With r2SCAN, we obtain for Mg2Pd5Pb (space group P4/mmm) a unit cell volume (Z = 1) of 130.1 Å³.

Calculations on PbGa2O4 (space group Ama2) with r2SCAN yield a unit cell volume of 424.2 Å³ and a number of atoms in the cell of 28.

Calculations on Y2O2Se (space group I4/mmm) with MACE-MPA-0 (machine-learned potential) yield a conventional cell volume of 179.3 Å³, a number of formula units Z of 2 and a volume per atom of 17.93 Å³.

Calculations on Ge2Si3C3Sn2 (space group P3m1) with rVV10 yield a volume of the conventional unit cell (Z = 1) of 172.5 Å³.

Calculations on SnGeSiN4 (space group Pm) with PBE yield a unit cell volume of 186.3 Å³ and a number of atoms in the cell of 14.

With r2SCAN, we obtain for Ti3NbRu (space group R3m) a unit-cell volume (hexagonal axes, Z = 3) of 241.7 Å³ and a volume per atom of 16.12 Å³.

With r2SCAN, we obtain for CsRbHgGeSe4 (space group I-4) a unit-cell volume of 541.2 Å³, a number of atoms in the cell of 16 and a volume per atom of 33.82 Å³.

With PBE, we obtain for delta′-LiAl3 (space group Pm-3m) a conventional cell volume of 65.21 Å³ and a number of formula units Z of 1.

Calculations on V2NF (space group P21/c) with r2SCAN yield a cell volume V of 166.9 Å³, a number of atoms in the cell of 16 and a volume per atom of 10.43 Å³.

Calculations on GdRh (space group Pm-3m) with r2SCAN yield a cell volume of 40.96 Å³, a number of atoms in the cell of 2 and a volume per atom of 20.48 Å³.

Calculations on KAg3Bi2O6 (space group C2) with r2SCAN yield a unit-cell volume (24 atoms) of 429.1 Å³.

Calculations on CuCoNi2 (space group R-3m) with PET-OMat-S (machine-learned potential) yield a cell volume (hexagonal axes, Z = 3) of 132.1 Å³ and a volume per atom of 11.01 Å³.